lithium hydroselenide (LiHSe) [P-1, #2], using the InHSe cell parameters by HSE06+D3(BJ) => theoretical electronic band gap 2.6 eV
Zr4NiRu intermetallic [I422, #97] by r2SCAN => mean Bader effective charge QB of Zr 0.95 e, mean Bader effective charge QB of Ni -1.67 e, mean Bader effective charge QB of Ru -2.14 e
CePt2In7 intermetallic [I4/mmm, #139] by r2SCAN => occupation n_5s per In atom 1.1, centre of gravity of the occupied In 5s states with respect to the Fermi energy -5.64 eV, occupation n_5p per In atom 1.9, centre of gravity of the occupied In 5p states with respect to the Fermi energy -3.21 eV
Y2RhAs2 [P63/mmc] by r2SCAN => nearest-neighbour bond length d(Rh–As) 2.40 Å, nearest-neighbour bond length d(Y–As) 2.93 Å
glassy Ti0.13Te0.87O2 by r2SCAN+rVV10 (remark: a learned potential made the glass) => ε∞ 4.75, static dielectric constant (electronic + ionic) 29.6
Y3CuGeS7 [P63], Al on Ge's site, in the growth that favours it most by r2SCAN with HSE06 band edges (remark: further charges may be stable) => formation energy in the 0 charge state with the Fermi level at the valence band maximum 0.89 eV, formation energy in the -1 charge state with the Fermi level at the valence band maximum 1.25 eV
BaP4Te2 [Pnma, #62] by r2SCAN+rVV10 => root-mean-square displacement of tellurium atoms along a at 298 K 0.112 Å, root-mean-square displacement of tellurium atoms along b at 298 K 0.115 Å, Te c-axis RMS displacement at 298 K 0.124 Å
R-3c FeBO3(0001) on Fm-3m Na2Se(111) by r2SCAN+rVV10 with HSE06 band edges => valence band lineup (FeBO3 measured from Na2Se) -2.29 eV, conduction band lineup (FeBO3 measured from Na2Se) -1.51 eV
LaIn3 intermetallic [Pm-3m, #221] by r2SCAN => minimum site-exchange energy of two unlike atoms 2.69 eV
Dy2O3 [Ia-3], N on O's site by HSE06 => zero-phonon line (ZPL) for electron capture at q = 0 3.11 eV, lattice reorganization energy λ (e⁻ capture, initial q = 0) 1.08 eV, mean phonon energy ħω for electron capture at q = 0 48 meV, Huang–Rhys factor S (lower bound, electron capture, q = 0) 22.7, configuration-coordinate crossing-point barrier for electron capture by the 0 charge state 0.95 eV, luminescence band maximum for radiative capture of an electron by the defect with charge 0 2.02 eV
HLaS2 [P21/m, #11] by r2SCAN => hull distance 6 meV atom⁻¹, energy of cohesion 4.69 eV per atom, ρ 3.78 g/cm³
Ba2Mn2NP2 [C2/m, #12] by r2SCAN => Ba 5d contribution to N(EF) in states per eV per Ba atom 0.10, Mn 3d contribution to N(EF) in states per eV per Mn atom 0.41, P 3p contribution to N(EF) in states per eV per P atom 0.31, N 2p contribution to N(EF) in states per eV per N atom 0.19
half-Heusler RhSbTh, (100) slab, terminated by Rh over ThSb and, on the other side, terminated by ThSb over Rh by r2SCAN+rVV10 => surface energy γ̄ (mean of top and bottom surfaces) 1.45 J/m², average tensile surface stress (τ11 + τ22)/2 0.8 N/m
GeHfTe4 [Cmc21, #36] by r2SCAN+rVV10 => one-dimensional rms displacement of Hf atoms at 298 K 0.090 Å, one-dimensional rms displacement of Ge atoms at 298 K 0.102 Å, one-dimensional rms displacement of Te atoms at 298 K 0.105 Å
ZrPt4 intermetallic [Imma, #74] by r2SCAN => Zr 4d contribution to N(EF) in states per eV per Zr atom 0.30, Pt 5d contribution to N(EF) in states per eV per Pt atom 0.54
lanthanum iridium aluminum germanide (La3IrAl3Ge2) [P-62m, #189] by r2SCAN => real part of the dielectric function at 633 nm 11, imaginary part of the dielectric function at 633 nm 21
Cs2CaEuBi2 intermetallic [P-4m2, #115] by r2SCAN+rVV10 => specific heat at constant volume at 298 K 0.168 kJ/(kg K)
Sc4NiIn3 intermetallic [P4/mmm, #123], magnetic ordering: ferromagnetic by r2SCAN => mean atomic volume 21 Å³/atom
Ru2AlGa intermetallic [P4/mmm, #123] by PBEsol => elastic modulus C13 169.2 GPa, elastic modulus C33 335.1 GPa, elastic modulus C44 134.6 GPa, VRH Poisson's ratio 0.288, isotropic aggregate VP 6.316 km/s, polycrystalline shear wave velocity 3.445 km/s
potassium protactinium iridium oxide (K2PaIr3O12) [C2, #5] by r2SCAN => density of states at the Fermi level 0.19 per eV per atom
gadolinium indium chloride (GdInCl6) [C2, #5] by r2SCAN+rVV10 => electron effective mass at 18° from the normal to the bc plane 34 m_e
C12H8Ag2N8O6 [C2/c] by r2SCAN+rVV10 => mean Bader effective charge QB of Ag 0.73 e, mean Bader effective charge QB of C 0.46 e, mean Bader effective charge QB of O -0.58 e, mean Bader effective charge QB of N -0.58 e, mean Bader effective charge QB of H 0.14 e
Ni(111)/corundum-structured In2O3(0001) by r2SCAN+rVV10 (remark: this method failed a lab check: a work of adhesion's change between two substrates) => interface separation energy 1.50 J/m², work of adhesion (limited to the metal's work of cohesion) 1.50 J/m², contact angle (CA) 113 deg
scandium indium sulfide (ScInS2) [R3m, #160] by r2SCAN => ε(0) 74
magnesium zinc oxide (Mg3ZnO4) [Cm, #8] by r2SCAN => modulus of rigidity (G) 48 GPa, modulus of elasticity 128 GPa
cobalt palladium platinum germanide (Co2PdPtGe2) [Amm2, #38] by r2SCAN => ρ 11.35 g/cm³, formation energy ΔEcp relative to the most competing phases 117 meV atom⁻¹, energy of cohesion 4.69 eV per atom, density of states at the Fermi energy 0.33 per eV per atom
gallium antimonate (GaSbO4) [Cmmm, #65] by r2SCAN => Sb NQCC (absolute value) 129 MHz, position of the highest-frequency peak in the antimony NQR spectrum 34.7 MHz
cadmium beryllium telluride (CdBe4Te5) [I-4m2, #119], hole-type charge carriers by HSE06 + spin-orbit coupling => S at carrier concentration 1e+18 cm⁻³ and T = 300 K 386 uV/K, S at carrier concentration 1e+19 cm⁻³ and T = 300 K 212 uV/K, S at carrier concentration 1e+20 cm⁻³ and T = 300 K 108 uV/K, S at carrier concentration 1e+21 cm⁻³ and T = 300 K 31 uV/K
Al [Fm-3m], (110) surface, ending in Al over Al by r2SCAN => γ_surf 1.1 J/m²; vs expt.: Al (Fm-3m): mean surface energy = 1.14 J/m² (in ultra high vacuum or helium)
bixbyite indium sesquioxide [Ia-3, #206], Ge(In)-Ge(In) complex by HSE06 (remark: shallow levels aren't counted) => energetically favoured charge state throughout the gap 2 e
Sr2Ir3Sb4 [Fmmm] by r2SCAN => perceptual lightness L* 75, CIE a* 0.00, yellowness (b*) -4, C* 4
yttrium zirconium oxide (Y2ZrO3) [P-3m1, #164] by MACE-MPA-0 (machine-learned potential) => minimum optical phonon frequency ω_min at the Γ point (imaginary modes negative) 56.66 cm-1